Calculated properties

With r2SCAN+rVV10, we obtain for tolbachite (CuCl2) (space group C2/m) a total spin moment of 0.00 μB per formula unit.